Calculations on ZnCo2S3 (I-4m2) with r2SCAN+rVV10 yield a unit cell volume of 219.1 Å³, a number of formula units Z of 2 and a volume per atom of 18.26 Å³.